Calculated properties

Q: What does r2SCAN+rVV10 give for the (0 1 1) face of AgLaBaTe2S in #63 (Ag-terminated, with Te beneath)?
A: The offset of occupied surface levels above the VB edge is 0.35 eV and the mean tensile surface stress (τ_11 + τ_22)/2 is 0.6 N/m.

Task: estimate the r²SCAN result for the (1 0 -2) face of Ta3LuO9 in #11 (terminated by 2 O, with 2 O and O beneath).
Answer: offset of occupied surface levels above the VB edge 0.79 eV and mean tensile surface stress (τ_11 + τ_22)/2 0.9 N/m

Q: What does r²SCAN give for the (001) surface of LiSrP3O9 in P-1 (ending in O over O and Sr)?
A: The offset of occupied surface levels above the VB edge is 0.81 eV and the mean tensile surface stress (τ_11 + τ_22)/2 is 0.5 N/m.

Task: estimate the r2SCAN+U result for the (1 1 1) face of TaFeBa2O6 in #225 (terminated by a half-occupied layer of Fe, with BaO3 beneath).
Answer: offset of occupied surface levels above the VB edge 0.28 eV, depth of empty surface states below the conduction band minimum 0.80 eV and mean tensile surface stress (τ_11 + τ_22)/2 -1.7 N/m

Task: estimate the r²SCAN result for the (010) surface of BaCaGaF7 in P2/c (ending in half a plane of F over 2 F).
Answer: offset of occupied surface levels above the VB edge 0.33 eV and mean tensile surface stress (τ_11 + τ_22)/2 0.5 N/m

Task: estimate the r²SCAN result for the (1 0 -1) face of TaSrF7 in #11 (F-terminated, with 2 F, F, Ta, Sr and 2 F beneath).
Answer: offset of occupied surface levels above the VB edge 0.55 eV and mean tensile surface stress (τ_11 + τ_22)/2 0.7 N/m

Q: What does r²SCAN give for the (1 0 1) face of CrCs2O4 in #62 (terminated by 2 O, with Cs beneath)?
A: The offset of occupied surface levels above the VB edge is 0.62 eV, the depth of empty surface states below the conduction band minimum is 0.13 eV and the mean tensile surface stress (τ_11 + τ_22)/2 is 0.1 N/m.

Q: What does r²SCAN give for the (1 1 0) face of tetragonal PbTeO3 (terminated by a half-occupied layer of Pb2Te2, with 2 O beneath)?
A: The offset of occupied surface levels above the VB edge is 0.33 eV and the mean tensile surface stress (τ_11 + τ_22)/2 is -0.2 N/m.

Q: What does r2SCAN+U give for the (1 1 0) face of CoY3O6 in #36 (O-terminated, with Y beneath)?
A: The offset of occupied surface levels above the VB edge is 0.15 eV and the mean tensile surface stress (τ_11 + τ_22)/2 is 0.2 N/m.

Task: estimate the r2SCAN+rVV10 result for the (0 1 0) face of C12H8N2O6U in #9 (terminated by a half-occupied layer of O, with H (out of C2OH), a half-occupied layer of C, H, C2O (out of C2OH), a half-occupied layer of O and C beneath).
Answer: offset of occupied surface levels above the VB edge 0.30 eV and mean tensile surface stress (τ_11 + τ_22)/2 0.1 N/m

Q: What does r²SCAN give for the (1 0 3) face of BiOSe in #139 (OSe-terminated, with 2 Bi beneath)?
A: The offset of occupied surface levels above the VB edge is 0.21 eV and the mean tensile surface stress (τ_11 + τ_22)/2 is 0.3 N/m.

Task: estimate the r²SCAN result for the (11-1) surface of YOF in P21/c (ending in F over O).
Answer: offset of occupied surface levels above the VB edge 0.18 eV, depth of empty surface states below the conduction band minimum 0.35 eV and mean tensile surface stress (τ_11 + τ_22)/2 1.8 N/m

Task: estimate the r²SCAN result for the (1 1 -1) face of CaNb2O21P6 in #12 (terminated by a half-occupied layer of O, with Ca beneath).
Answer: offset of occupied surface levels above the VB edge 1.35 eV and mean tensile surface stress (τ_11 + τ_22)/2 1.6 N/m

Task: estimate the r2SCAN+U result for the (1 2 1) face of MnSr2TeO6 in #87 (terminated by a half-occupied layer of Te, with SrO beneath).
Answer: offset of occupied surface levels above the VB edge 0.38 eV, depth of empty surface states below the conduction band minimum 0.54 eV and mean tensile surface stress (τ_11 + τ_22)/2 1.2 N/m

Task: estimate the r2SCAN+rVV10 result for the (100) surface of Sm(IO3)3·2H2O in P-1 (ending in half a plane of O over half a plane of O and O) (remark: 4f levels left out).
Answer: offset of occupied surface levels above the VB edge 0.38 eV and mean tensile surface stress (τ_11 + τ_22)/2 0.3 N/m

Task: estimate the r2SCAN+U result for the (01-18) face of calcite-type VBO3 (O-terminated, with VBO beneath).
Answer: offset of occupied surface levels above the VB edge 0.17 eV and mean tensile surface stress (τ_11 + τ_22)/2 0.1 N/m

Task: estimate the r²SCAN result for the (100) surface of monoclinic Y2O3 in C2/m (ending in half a plane of O over YO).
Answer: offset of occupied surface levels above the VB edge 0.39 eV and mean tensile surface stress (τ_11 + τ_22)/2 -0.3 N/m

Q: What does r2SCAN+U give for the (0001) surface of Mn4B2S6O25 in P-3 (ending in Mn over 3 O)?
A: The offset of occupied surface levels above the VB edge is 0.19 eV, the depth of empty surface states below the conduction band minimum is 1.60 eV and the mean tensile surface stress (τ_11 + τ_22)/2 is -0.4 N/m.

Task: estimate the r²SCAN result for the (1 1 -1) face of K4B10O19H4 in #15 (K-terminated, with a half-occupied layer of K2H2 and O beneath).
Answer: offset of occupied surface levels above the VB edge 0.98 eV and mean tensile surface stress (τ_11 + τ_22)/2 0.2 N/m

Q: What does r²SCAN give for the (1 0 0) face of Zn4P6N12Te in #217 (terminated by a half-occupied layer of P, with 2 Zn beneath)?
A: The offset of occupied surface levels above the VB edge is 0.98 eV, the depth of empty surface states below the conduction band minimum is 2.52 eV and the mean tensile surface stress (τ_11 + τ_22)/2 is 2.7 N/m.

Task: estimate the r²SCAN result for the (001) surface of CoSi3P3 in P21 (ending in Si over SiP).
Answer: offset of occupied surface levels above the VB edge 0.76 eV, depth of empty surface states below the conduction band minimum 0.40 eV and mean tensile surface stress (τ_11 + τ_22)/2 -0.7 N/m

Q: What does r²SCAN give for the (1 1 -3) face of double perovskite IrLa2NaO6 (O-terminated, with 2 O beneath)?
A: The offset of occupied surface levels above the VB edge is 0.14 eV and the mean tensile surface stress (τ_11 + τ_22)/2 is 0.1 N/m.